DFT results

formula & space group & functional & atomic volume [Å³/atom] \\
\hline
Ag2Al & #65 & DFT-r2SCAN & 16 \\
Cd3S2Te & #43 & Stillinger-Weber (force field) & 28 \\
HfSnCl6 & #163 & r2SCAN+rVV10 & 29 \\
Ti4CuHg3 & #139 & DFT-HSE06 & 18 \\